| compound | symmetry | system | functional | energy of the lowest unoccupied surface state below the CBM [eV] | direction-averaged surface stress (tensile positive) [N/m] |
|---|---|---|---|---|---|
| V2LuO6 (001) surface | P-1 | terminated by O over O and V | r2SCAN+U | 0.15 | 2.2 |